Compound; Symmetry; Case; Method; Ziman resistivity ρe-ph at T = 77 K (r²SCAN plus SOC correction, if any) [μΩ·cm]
beta-Ta₂N; -; -; the Boltzmann equation for a metal (r²SCAN, scaled by Ziman's formula, with PBEsol's spin-orbit correction); 5.38
intermetallic AcMgCdAl₂; P4₂/mmc, No. 131; spin-orbit: if heavy; the Boltzmann equation for a metal (r²SCAN, scaled by Ziman's formula, with PBEsol's spin-orbit correction); 2.77